Simulation summary

[PBEsol] GaAlNSb (Pmm2): unit cell volume = 72.97 Å³, number of atoms in the cell = 4
[r2SCAN+D4] BiIBr2 (C2/m): unit cell volume (Z = 4) = 619.0 Å³, volume per atom = 38.69 Å³
[r2SCAN] Pt3Ge (C2/m): unit cell volume = 245.9 Å³, number of formula units Z = 4, volume per atom = 15.37 Å³
[PET-MAD-S 1.6 (machine-learned potential)] InAlAsSb (R3m): unit cell volume (hexagonal axes) = 277.4 Å³, number of formula units Z = 3